1. Rh3IrAl4 (space group P4/mmm, no. 123): SevenNet-0 (machine-learned potential) volume 13.6 Å³ per atom
2. CaGe(BO3)2 (space group R-3, no. 148), conduction-band electrons: r2SCAN + spin-orbit coupling maximum PF/τ at 300 K 8.7 ×10¹⁰ W/(m K² s), maximum PF/τ at 600 K 20 ×10¹⁰ W/(m K² s), maximum PF/τ at 900 K 30 ×10¹⁰ W/(m K² s)
3. LaIrAuGa2 (space group P4/nmm, no. 129): r²SCAN L* (CIELAB colour) 80, CIE a* 1, b* coordinate in CIELAB colour space 4, chroma in the CIE L*a*b* colour space 4
4. C6H8N2O2Te (space group P21/c): rVV10 effective mass of electrons 1.31 m_0
5. MgLiCuSnS4 (space group I-4), +3% biaxial strain in the (001) plane: rev-vdW-DF2 strain energy per atom 5.546 meV per atom, avg. in-plane stress (+ = tension) 1.480 GPa
6. C12H16CdN2O8 (space group C2/m, no. 12): HSE06 computed VBM–CBM gap 4.88 eV
7. Ti3Rh2Zn (space group P-3m1, no. 164): r²SCAN product of resistivity and electron mean free path along the least favourable axis 11.9 ×10⁻¹⁶ Ω m²
8. Ca2Pd5Sn3 (space group Cmc21): r²SCAN product of resistivity and electron mean free path along the least favourable axis 57.6 ×10⁻¹⁶ Ω m²
9. K2C8Br (space group R-3m, no. 166): r²SCAN difference in %R between polarizations (λ = 633 nm) 65 points, mean interband contribution to Im ε between 800 and 2500 nm 0.1, ⟨σ_abs⟩/V over the 700–1350 nm band for a small sphere in H₂O 38.6 μm² per μm³, ⟨σ_abs⟩/V over the 400–700 nm band for a small sphere in H₂O 3.4 μm² per μm³
10. stannous orthophosphate (Sn3(PO4)2) (space group P21/c, no. 14): r²SCAN energy above hull (E_hull) 0.0 meV per atom, cohesive energy 5.01 eV atom⁻¹, ρ_calc 4.03 g/cm^3, E_form (SOC) -1.987 eV atom⁻¹; vs experiment: Sn3(PO4)2 (amorphous): density = 3.823 g/cm³ (290 K)
11. scandium sesquiselenide (Sc2Se3) (space group R-3m, no. 166): r2SCAN + spin-orbit coupling energy separation of the spin-split valence bands 0.00 meV, linear-in-k valence-band spin-splitting parameter 0.00 eV Å, spin-splitting energy ΔE (CB) 0.00 meV, conduction-band spin-splitting coefficient α 0.00 eV Å
12. Y6SnAs2S3 (space group C2/m, no. 12): r²SCAN density of states at the Fermi level with spin-orbit coupling 0.31 per eV per atom
13. V2Cr2C3 (space group Cmcm, no. 63): r²SCAN maximum local magnetic moment 1.47 μB, saturation magnetic polarisation Js 0.00 T, magnitude of the spin polarisation of the Fermi-level density of states 0.00 %
14. baddeleyite-type NbNO (space group P21/c, no. 14), +1.5% biaxial strain in the (010) plane: r2SCAN+D3(BJ) min. optical phonon freq. at Γ (imag. as negative) 153.4 cm^-1, mean electronic dielectric constant ε∞ 9.329, orientationally averaged refractive index in the long-wavelength limit 3.054
15. CsNaTiO3 (space group Cmcm, no. 63), antisite Na on the Ti sublattice (NaTi), in the growth that favours it most: r2SCAN with HSE06 band edges (remark: further charges may be stable) formation energy at the VBM for charge state 0 3.09 eV, formation energy at the VBM for charge state -1 4.88 eV, formation energy at the VBM for charge state -2 7.15 eV, formation energy at the VBM for charge state -3 10.68 eV
16. Bi4F15 (space group R-3c, no. 167): r²SCAN DOS at the Fermi level 0.24 per eV per atom
17. Ba2Cu3O4F2 (space group I4/mmm, no. 139): r2SCAN+U saturation magnetic polarisation Js 0.073 T
18. ZrNb3C4 (space group R-3m): r²SCAN superconducting gap Δ 2.2 meV, spread in the pairing gap Δ 31 %, London penetration depth λL 49 nm, superconducting coherence length 32 nm, phonon-enhanced Sommerfeld coefficient 12 mJ/(K² mol of formula units), density of states at the Fermi level for both spins 0.33 per eV per atom
19. Ti4MoCo3 (space group P4/mmm): r²SCAN DOS at the Fermi level 0.66 per eV per atom
20. Cu5Co7 (space group P3m1): PBEsol volume 10.8 Å³ per atom
21. VS3 (space group P21/m): r2SCAN+rVV10 bulk modulus B0 44 GPa
22. WMoTeSeS2 (space group P3m1, no. 156): r2SCAN+rVV10 average volume of tungsten atoms by Bader partitioning 14.5 Å^3, average volume of molybdenum atoms by Bader partitioning 13.4 Å^3, average volume of tellurium atoms by Bader partitioning 26.7 Å^3, average volume of selenium atoms by Bader partitioning 23.9 Å^3, average volume of sulfur atoms by Bader partitioning 22.0 Å^3
23. La5Nb2O12 (space group C2/m, no. 12): r²SCAN magnetization M 0.00 μ_B/atom
24. La4B3C4 (space group P2/m): r²SCAN Im ε_inter at ħω = 3 eV 5.4, Im ε_inter at ħω = 5 eV 7.0